DFT results

According to r2SCAN+rVV10 shifted to the HSE06 gap, monoclinic Rb3Mg2USe6 in C2/m has a calculated onset above band gap of 0.26 eV, an onset of direct absorption at 10 per μm of 2.80 eV, a direct absorption at 589 nm of 0.00 per μm and an efficiency of an ideal solar cell 0.5 μm thick by direct absorption of 11.4 %.